When Te vacancy in Al2SiTe (I-42d) (in the growth that favours it most) is calculated with r2SCAN+rVV10 with HSE06 band edges, the ΔH_f (E_F = E_VBM + E_g/2) is 3.09 eV. We ran r2SCAN with HSE06 band edges on a Be_B center in triclinic magnesium pyroborate (Wyckoff 2i, x = 0.16, y = 0.12, z = 0.83, growth conditions giving the defect its lowest formation energy) (remark: further charges may be stable) and found that its ΔH_f (E_F = E_VBM + E_g/2) is 0.31 eV.